Calculated properties

| crystal | space group | case | method | remark | E_surf [J/m^2] |
|---|---|---|---|---|---|
| (001) SnTi2 surface | Cmcm | 4.4 Å film | r2SCAN+D3(BJ) | - | 1.97 |
| (101) rutile stannic oxide surface | - | O termination above Sn | r2SCAN meta-GGA | - | 1.75 |
| (010) ordered In0.5Al0.5N surface | Pna2_1 | 10.0 Å film | DFT-LDA | doubtful: it includes the strain energy of another functional's geometry | 2.14 |
| (111) VAg3Se4 surface | P-43m | - | r2SCAN meta-GGA | may be polar | 0.40 |
| (110) NiSb2O4 surface | P4_2/mbc | O termination above Sb and O | r2SCAN+U | - | 0.35 |
| (101) Mo4Ta3Ti2 surface | I4/mmm | - | r2SCAN meta-GGA | - | 2.61 |
| (230) ordered Ga0.75Al0.25N surface | Pmn2_1 | - | r2SCAN meta-GGA | - | 2.06 |
| (010) SnBeAs2 surface | Pna2_1 | - | r2SCAN meta-GGA | - | 0.73 |